DFT results

trigonal zirconium(IV) silicate (ZrSiO4) in P-3m1, No. 164 by GGA-PBE -> volume of the conventional unit cell 274.7 Å³, number of atoms in the cell 12, volume per atom 22.89 Å³
triclinic SnGa3Pt2Ba2 in P1, No. 1 by GGA-PBEsol -> volume of the conventional unit cell (8 atoms) 190.8 Å³
stannite CdCu2SiTe4 in I-42m, No. 121 by HSE -> volume of the conventional unit cell (16 atoms) 451.7 Å³
tetragonal Au3Rh2 in I4/mmm, No. 139 by SOGGA -> volume of the conventional unit cell (10 atoms) 153.7 Å³
trigonal AlGa3In2P6 in P3m1, No. 156 by GFN1-xTB (tight binding) -> volume of the conventional unit cell (Z = 1) 280.3 Å³
CuAu-ordered copper indium ditelluride by r2SCAN+rVV10 -> volume of the conventional unit cell (4 atoms) 119.4 Å³
CsKMoOF5 in Imm2 by GGA-PBEsol -> volume of the conventional unit cell (Z = 2) 348.2 Å³
tetragonal GeSiC2 in P-4m2, No. 115 by MACE-MPA-0+D3(BJ) (machine-learned potential) -> volume of the conventional unit cell 44.77 Å³, number of formula units Z 1
orthorhombic zinc germanium dinitride in Pna2_1, No. 33 by GGA-PBEsol -> volume of the conventional unit cell (16 atoms) 182.2 Å³, volume per atom 11.38 Å³
orthorhombic Ru3Th2La in Pmmn, No. 59 by r²SCAN -> volume of the conventional unit cell 540.7 Å³, number of atoms in the cell 24, volume per atom 22.53 Å³
AuCoSn2 in P3m1 by r²SCAN -> volume of the conventional unit cell (12 atoms) 233.2 Å³
monoclinic AlScN2 in C2/m, No. 12 by r²SCAN -> volume of the conventional unit cell 159.3 Å³, number of formula units Z 4
hexagonal tantalum(III) nitride (TaN) in P6_3mc, No. 186 by r²SCAN -> volume of the conventional unit cell 51.77 Å³, number of formula units Z 2
tetragonal CuNaH2O2 in P-4m2, No. 115 by MACE-MPA-0 (machine-learned potential) -> volume of the conventional unit cell (6 atoms) 64.28 Å³
t-tellurium by PET-OMat-S (machine-learned potential) (remark: doubtful: it relaxed to a cell whose proportions differ from the given one's by over 8%) -> volume of the conventional unit cell 105.5 Å³, number of atoms in the cell 3, volume per atom 35.18 Å³
monoclinic CdCu2SiSe3Te in Cm, No. 8 by SOGGA -> volume of the conventional unit cell 367.5 Å³, number of formula units Z 2
tetragonal PtCoSr2O6 in I4/m, No. 87 by MACE-MPA-0 (machine-learned potential) (remark: doubtful: it relaxed to a cell whose proportions differ from the given one's by over 8%) -> volume of the conventional unit cell (Z = 2) 251.2 Å³
orthorhombic CuIrB in Fddd, No. 70 by GGA-PBE -> volume of the conventional unit cell 588.5 Å³, number of formula units Z 16
ZrMo2AlN4 in P3m1 by GGA-PBEsol -> volume of the conventional unit cell 97.74 Å³, number of atoms in the cell 8
trigonal VTi2CN2 in P3m1, No. 156 by SevenNet-l3i5 (machine-learned potential) -> volume of the conventional unit cell (6 atoms) 56.52 Å³, volume per atom 9.420 Å³
FeCoPdNi in Pmmm by EAM (force field) -> volume of the conventional unit cell (Z = 1) 49.25 Å³
tetragonal SnNiLi2O4 in P4_122, No. 91 by r2SCAN+U -> volume of the conventional unit cell 312.6 Å³, number of atoms in the cell 32
cubic Ru7Lu4Ge6 in Im-3m, No. 229 by r²SCAN -> volume of the conventional unit cell 559.3 Å³, number of formula units Z 2
rhombohedral GaInGe2Te in R3m, No. 160 by r2SCAN+rVV10 -> volume of the conventional unit cell (hexagonal axes, Z = 3) 388.1 Å³